Computed values

Y$_{2}$N (space group R-3m, no. 166)
functional: r2SCAN+rVV10, harmonic
lowest phonon among the waves that double the cell (negative if imaginary) by r2SCAN: 41 cm⁻¹
highest phonon at Γ without the LO shift by r2SCAN: 384 cm⁻¹
lowest optical phonon at Γ (negative if imaginary) by r2SCAN: 137 cm⁻¹
mean phonon frequency by r2SCAN: 225 cm⁻¹
zero-point energy by r2SCAN: 41.9 meV per atom
ratio of the lowest phonon gap's upper edge to its lower (1 if there is no gap) by r2SCAN: 1.38